formula	symmetry	system	functional	remark	result
InPSeS3	P1	CB electrons	HSE06 + SOC	-	largest ratio of power factor to scattering time at 300 K 10 ×10¹⁰ W/(m K² s); largest ratio of power factor to scattering time at 600 K 29 ×10¹⁰ W/(m K² s); largest ratio of power factor to scattering time at 900 K 41 ×10¹⁰ W/(m K² s)
lanthanum gallium oxide	I4/mcm	p-type carriers	HSE06 + SOC	-	largest ratio of power factor to scattering time at 300 K 48 ×10¹⁰ W/(m K² s); largest ratio of power factor to scattering time at 600 K 78 ×10¹⁰ W/(m K² s); largest ratio of power factor to scattering time at 900 K 92 ×10¹⁰ W/(m K² s)
HfTi2O6	C2/m	holes	HSE06 + SOC	-	largest ratio of power factor to scattering time at 300 K 32 ×10¹⁰ W/(m K² s); largest ratio of power factor to scattering time at 600 K 57 ×10¹⁰ W/(m K² s); largest ratio of power factor to scattering time at 900 K 68 ×10¹⁰ W/(m K² s)
CsK2Ho(PO4)2	P-3m1	electrons	r2SCAN + SOC	-	largest ratio of power factor to scattering time at 300 K 3.1 ×10¹⁰ W/(m K² s); largest ratio of power factor to scattering time at 600 K 11 ×10¹⁰ W/(m K² s); largest ratio of power factor to scattering time at 900 K 21 ×10¹⁰ W/(m K² s)
ordered ZnTe0.2Se0.8	R3m	p-type carriers	r2SCAN + SOC	The undoped crystal's own electrons and holes change the coefficient by 10 μV/K or more up to 10¹⁸ per cm³ at 900 K, and the second set's often at heavier doping and lower temperature too. Those values hang on the gap, and on giving electrons and holes the same relaxation time. r2SCAN usually makes a gap too narrow. HSE06 gives these bands a gap of 1.17 eV	largest ratio of power factor to scattering time at 300 K 3.1 ×10¹⁰ W/(m K² s); largest ratio of power factor to scattering time at 600 K 5.3 ×10¹⁰ W/(m K² s); largest ratio of power factor to scattering time at 900 K 7.4 ×10¹⁰ W/(m K² s)
indium monoarsenide	-	p-type carriers	HSE06 + SOC	-	maximum PF/τ at 300 K with a Seebeck coefficient of at least 100 μV/K in magnitude 5.2 ×10¹⁰ W/(m K² s); maximum PF/τ at 600 K with a Seebeck coefficient of at least 100 μV/K in magnitude 22 ×10¹⁰ W/(m K² s)
BiInTe	Pnma	p-type carriers	r2SCAN + SOC	The undoped crystal's own electrons and holes change the coefficient by 10 μV/K or more up to 10¹⁹ per cm³ at 600 K and up to 10²⁰ at 900 K, and the second set's often at heavier doping and lower temperature too. Those values, of which some even have their sign reversed, hang on the gap, and on giving electrons and holes the same relaxation time. r2SCAN usually makes a gap too narrow. HSE06 gives these bands a gap of 0.37 eV	largest ratio of power factor to scattering time at 300 K 7.5 ×10¹⁰ W/(m K² s); largest ratio of power factor to scattering time at 600 K 17 ×10¹⁰ W/(m K² s); largest ratio of power factor to scattering time at 900 K 23 ×10¹⁰ W/(m K² s)
LiErGe	P-62m	CB electrons	HSE06	-	largest ratio of power factor to scattering time at 300 K 3.1 ×10¹⁰ W/(m K² s); largest ratio of power factor to scattering time at 600 K 9.4 ×10¹⁰ W/(m K² s); largest ratio of power factor to scattering time at 900 K 15 ×10¹⁰ W/(m K² s)
SrBiGaO5	C2/c	p-type carriers	HSE06 + SOC	-	largest ratio of power factor to scattering time at 300 K 13 ×10¹⁰ W/(m K² s); largest ratio of power factor to scattering time at 600 K 18 ×10¹⁰ W/(m K² s); largest ratio of power factor to scattering time at 900 K 22 ×10¹⁰ W/(m K² s)
Sb2Te2Se	R3m	CB electrons	r2SCAN + SOC	The undoped crystal's own electrons and holes change the coefficient by 10 μV/K or more up to 10¹⁸ per cm³ at 300 K, up to 10¹⁹ at 600 K and up to 10²⁰ at 900 K, and the second set's often at heavier doping and lower temperature too. Those values, of which some even have their sign reversed, hang on the gap, and on giving electrons and holes the same relaxation time. r2SCAN usually makes a gap too narrow. HSE06 gives these bands a gap of 0.28 eV	largest ratio of power factor to scattering time at 600 K 49 ×10¹⁰ W/(m K² s); largest ratio of power factor to scattering time at 900 K 85 ×10¹⁰ W/(m K² s)
YPS	P21/m	p-type carriers	r2SCAN + SOC	The holes are so heavy that they may hop rather than move in bands, which the calculation assumes	largest ratio of power factor to scattering time at 300 K 9.6 ×10¹⁰ W/(m K² s); largest ratio of power factor to scattering time at 600 K 14 ×10¹⁰ W/(m K² s); largest ratio of power factor to scattering time at 900 K 15 ×10¹⁰ W/(m K² s)
Zn3TeS2	Cc	p-type carriers	HSE06 + SOC	-	largest ratio of power factor to scattering time at 300 K 7.0 ×10¹⁰ W/(m K² s); largest ratio of power factor to scattering time at 600 K 19 ×10¹⁰ W/(m K² s); largest ratio of power factor to scattering time at 900 K 30 ×10¹⁰ W/(m K² s)
Y(SeO4)F	C2/m	CB electrons	HSE06 + SOC	-	maximum PF/τ at 300 K with a Seebeck coefficient of at least 100 μV/K in magnitude 4.7 ×10¹⁰ W/(m K² s)
Cu2HfS3	P21/m	p-type carriers	r2SCAN + SOC	The undoped crystal's own electrons and holes change the coefficient by 10 μV/K or more up to 10¹⁸ per cm³ at 600 K and up to 10¹⁹ at 900 K, and the second set's often at heavier doping and lower temperature too. Those values hang on the gap, and on giving electrons and holes the same relaxation time. r2SCAN usually makes a gap too narrow	maximum PF/τ at 300 K with a Seebeck coefficient of at least 100 μV/K in magnitude 4.6 ×10¹⁰ W/(m K² s)
ZrSnF6	P2/c	p-type carriers	HSE06 + SOC	-	largest ratio of power factor to scattering time at 300 K 7.1 ×10¹⁰ W/(m K² s); largest ratio of power factor to scattering time at 600 K 17 ×10¹⁰ W/(m K² s); largest ratio of power factor to scattering time at 900 K 22 ×10¹⁰ W/(m K² s)
CuAlTe2	I-42d	electrons	r2SCAN + SOC	-	largest ratio of power factor to scattering time at 300 K 28 ×10¹⁰ W/(m K² s); largest ratio of power factor to scattering time at 600 K 80 ×10¹⁰ W/(m K² s); largest ratio of power factor to scattering time at 900 K 130 ×10¹⁰ W/(m K² s)
TlAlCl4	Pnma	holes	r2SCAN + SOC	-	largest ratio of power factor to scattering time at 300 K 10 ×10¹⁰ W/(m K² s); largest ratio of power factor to scattering time at 600 K 15 ×10¹⁰ W/(m K² s); largest ratio of power factor to scattering time at 900 K 16 ×10¹⁰ W/(m K² s)
strontium nitride chloride	R-3m	p-type carriers	HSE06 + SOC	The holes are so heavy that they may hop rather than move in bands, which the calculation assumes	largest ratio of power factor to scattering time at 300 K 15 ×10¹⁰ W/(m K² s); largest ratio of power factor to scattering time at 600 K 22 ×10¹⁰ W/(m K² s); largest ratio of power factor to scattering time at 900 K 25 ×10¹⁰ W/(m K² s)
Ag2CdGeTe2Se2	Fmm2	electrons	HSE06 + SOC	-	maximum PF/τ at 300 K with a Seebeck coefficient of at least 100 μV/K in magnitude 1.0 ×10¹⁰ W/(m K² s); maximum PF/τ at 600 K with a Seebeck coefficient of at least 100 μV/K in magnitude 3.7 ×10¹⁰ W/(m K² s); maximum PF/τ at 900 K with a Seebeck coefficient of at least 100 μV/K in magnitude 16 ×10¹⁰ W/(m K² s)
CsSn2Br5	I4/mcm	p-type carriers	r2SCAN + SOC	-	largest ratio of power factor to scattering time at 300 K 14 ×10¹⁰ W/(m K² s); largest ratio of power factor to scattering time at 600 K 19 ×10¹⁰ W/(m K² s); largest ratio of power factor to scattering time at 900 K 20 ×10¹⁰ W/(m K² s)
Rb2PbCr2O8	R-3m	CB electrons	r2SCAN + SOC	-	largest ratio of power factor to scattering time at 300 K 7.7 ×10¹⁰ W/(m K² s); largest ratio of power factor to scattering time at 600 K 14 ×10¹⁰ W/(m K² s); largest ratio of power factor to scattering time at 900 K 21 ×10¹⁰ W/(m K² s)
Cu2ZnSnSe4	I-42m	holes	r2SCAN + SOC	The undoped crystal's own electrons and holes change the coefficient by 10 μV/K or more up to 10¹⁹ per cm³ at 300 K, up to 10²⁰ at 600 K and up to 10²⁰ at 900 K, and the second set's often at heavier doping and lower temperature too. Those values, of which some even have their sign reversed, hang on the gap, and on giving electrons and holes the same relaxation time. r2SCAN usually makes a gap too narrow. HSE06 gives these bands a gap of 0.57 eV	largest ratio of power factor to scattering time at 300 K 13 ×10¹⁰ W/(m K² s); largest ratio of power factor to scattering time at 600 K 41 ×10¹⁰ W/(m K² s); largest ratio of power factor to scattering time at 900 K 69 ×10¹⁰ W/(m K² s)
KDyS2	R-3m	p-type carriers	HSE06	-	largest ratio of power factor to scattering time at 300 K 11 ×10¹⁰ W/(m K² s); largest ratio of power factor to scattering time at 600 K 26 ×10¹⁰ W/(m K² s); largest ratio of power factor to scattering time at 900 K 45 ×10¹⁰ W/(m K² s)
SrCuP	P63/mmc	CB electrons	HSE06 + SOC	-	largest ratio of power factor to scattering time at 300 K 13 ×10¹⁰ W/(m K² s); largest ratio of power factor to scattering time at 600 K 33 ×10¹⁰ W/(m K² s); largest ratio of power factor to scattering time at 900 K 59 ×10¹⁰ W/(m K² s)